DFT results

r²SCAN+U predicts that Ca1 Fe1 La1 Mo1 O6 [#7] has a crystal density of 5.82 g/cm3 and a signed distance to the hull of all other phases (positive above) of 17 meV/atom.
DFT-r2SCAN predicts that hafnium monoboride (HfB) [#166] has a crystal density of 11.90 g/cm3, a signed distance to the hull of all other phases (positive above) of 28 meV/atom, an E_coh of 7.05 eV/atom and a DOS(EF) of 0.30 per eV per atom. Experimentally, HfB (cubic, Fm-3m) has a density of 12.8 g/cm³.
r²SCAN+rVV10 gives Bi1 Nb1 O8 Se2 [#39] a crystal density of 5.92 g/cm3, a signed distance to the hull of all other phases (positive above) of 8 meV/atom and an E_coh of 4.72 eV/atom.
r²SCAN+rVV10 gives GeMo2O7 [P2/c] a crystal density of 4.94 g/cm3, a signed distance to the hull of all other phases (positive above) of 134 meV/atom and an E_coh of 5.53 eV/atom.